Crystal; Space group; Functional; net spin moment [μ_B/atom]
Zr3NbC4; No. 221; r2SCAN; 0.0